Computed values

Ag2Eu [Imma, No. 74] by DFT (r2SCAN) -> magnetisation 1.14 T, spin polarisation at Fermi level 37 %
Sc5As2P2 [Cmce] by DFT (r2SCAN) -> magnetisation 0.14 T, spin polarisation at Fermi level 5 %
MnN6Th3 [Cmc21, No. 36] by DFT (r2SCAN) -> magnetisation 0.076 T, spin polarisation at Fermi level 100 %
CsF6KPu [P-31c, No. 163] by r²SCAN+U -> magnetisation 0.21 T
Al3PtU2 [P63/mmc, No. 194] by DFT (r2SCAN) -> magnetisation 0.45 T, spin polarisation at Fermi level 31 %
Ag3CuF7 [Cm, No. 8] by DFT (r2SCAN) -> magnetisation 0.24 T, spin polarisation at Fermi level -100 %
GdI6K3 [C2, No. 5] by r²SCAN+rVV10 -> magnetisation 0.18 T
HfMnSb2 [P-3m1] by DFT (r2SCAN) -> magnetisation 0.53 T, spin polarisation at Fermi level -10 %